Calculated properties

Compound & Symmetry & Case & Functional & Remark & Result \\
\hline
Cr4Sc2Si3C3 & C2/c & - & DFT-r2SCAN & - & V/N 11.8 A^3/atom \\
GaN/Al0.3125Ga0.6875N heterojunction, coherently strained to (0001)-oriented AlN & - & - & HSE06 with spin–orbit coupling & this method failed a lab check: barrier for holes & valence band offset Ev(GaN) − Ev(Al0.3125Ga0.6875N) 0.273 eV \\
ZnNa2GeO4 & Pc & - & DFT-r2SCAN & - & ion-clamped dielectric constant 2.88; ionic part of the relative permittivity 3.22; refractive index (RI) 1.70; refractive index anisotropy (Δn) 0.026; normal-incidence reflectance below the band gap 0.067; electronic polarizability 9.73 Å³ per formula unit \\
Ba6SbSe4 & Cmcm & - & r²SCAN+rVV10 & - & magnetic moment 0.09 Bohr magnetons per atom \\
Nb2BaO6 & Pbam & electrons in the conduction band & HSE06 with spin–orbit coupling & - & maximum power factor divided by relaxation time at 300 K with a Seebeck coefficient magnitude of at least 100 μV/K 8.3 ×10¹⁰ W/(m K² s) \\
PdH2I4 & P-1 & - & r²SCAN+rVV10 & - & ΔEf -0.06 eV per atom \\
NbTaS3Se & P3m1 & - & DFT (LDA) & - & density of electronic states g(E) within roughly 0.2 eV on either side of the Fermi level 0.506 states/eV per atom \\
BiGa3(BO3)4 & R32 & electrons & r²SCAN with spin–orbit coupling & - & Seebeck coefficient at 600 K and a carrier concentration of 1e+18 cm⁻³ -771 μV K⁻¹; Seebeck coefficient at 600 K and a carrier concentration of 1e+19 cm⁻³ -573 μV K⁻¹; Seebeck coefficient at 600 K and a carrier concentration of 1e+20 cm⁻³ -374 μV K⁻¹; Seebeck coefficient at 600 K and a carrier concentration of 1e+21 cm⁻³ -173 μV K⁻¹ \\
Au2IrTi2 & Cmmm & - & DFT-r2SCAN & elastically unstable & elastic tensor component C44 -25.4 GPa; elastic tensor component C55 42.2 GPa; elastic tensor component C66 63.8 GPa \\
ZnAu3Sc2 & P-3m1 & - & PET-OMat-S (machine-learned potential) & - & frequency of the lowest Γ-point optical mode (negative values denote imaginary frequencies) 42.67 cm⁻¹ \\
Ni7Zn3 & C2/m & (010) surface, 3.6 Å film & HISS & doubtful: the cells may be in different spin or electronic states, so their differences needn't come from the stated change & magnetic moment 0.63 Bohr magnetons per atom \\
NbSr2N3 & C2/c & lithium on the strontium site, 8f (0.24, 0.2, 0.86) & r²SCAN with HSE06 band edges & - & unpaired-spin count for q = +2 1; unpaired-spin count for q = +1 0.00; unpaired-spin count for q = 0 1; unpaired-spin count for q = -1 0.00 \\
Sn6Si3Ge & R3m & - & DFT-PBEsol & - & mixing energy relative to Sn3Ge2 and Sn3Si2 in the R3m structure 5.429 meV per atom \\
Y2Ni6SiB & R-3m & - & DFT-r2SCAN & - & boron 2p occupation number per atom 2.9; DOS-weighted average of E − EF over occupied B 2p states -4.51 eV \\
La3Zn2Si2 & C2/m & - & DFT-r2SCAN & - & ΔEf -0.62 eV per atom \\
Cu2RhMg8 & C2/m & - & DFT-r2SCAN & - & 400–700 nm absorption cross section per volume of a sphere in water in the small-particle limit 15 μm²/μm³; 700–1350 nm absorption cross section per volume of a sphere in water in the small-particle limit 3.4 μm²/μm³ \\